[DFT (r2SCAN)] YTi6Rh3 (Pmma): computed band gap = 0.00 eV
[r2SCAN+rVV10] CsFeTe2 (C2/m): volumetric mass density = 5.07 g/cm³, cohesion energy = 3.35 eV/atom
[DFT (r2SCAN)] full-Heusler PbPd₂Y: shear modulus = 24 GPa, E = 66 GPa
[DFT (PBE)] EuCo5P3 (Cmcm): volumetric mass density = 7.65 g/cm³, cohesion energy = 4.91 eV/atom, electronic density of states at the Fermi level N(EF) = 0.93 per eV per atom